Computed values

According to DFT (r2SCAN), monoclinic Ag3PbP7 [P21/m] has a unit cell volume (Z = 2) of 460.1 Å³.

According to DFT (PBEsol), tetragonal Sc3Be4B4 [I4/mmm] has a volume of the unit cell of 224.0 Å³ and a number of atoms in the cell of 22.